hulsite (Fe3O2(BO3)) / r²SCAN+U / me* along a: 0.64 m_e / effective electron mass in the b direction: 13 m_e
tetragonal Zr3SiO8 (#121), Cl(O) center, crystallographic site 8i, (x, y, z) = (0.2, 0.2, 0.42) / r²SCAN with HSE06 band edges (remark: further charges may be stable) / luminescence band width at room temperature for capture of a hole by the defect with charge 0: 0.60 eV
orthorhombic CuHgSeBr (#51), O(Br) center, 2e (0.25, 0, 0.49), μi from equilibrium with the host's decomposition phases / r²SCAN+rVV10 with HSE06 band edges (remark: further charges may be stable) / defect formation energy with EF halfway between the VBM and CBM: 1.30 eV
Ag2Au4Sn3 (C2/m) / r²SCAN / calculated band gap including spin-orbit coupling: 0.00 eV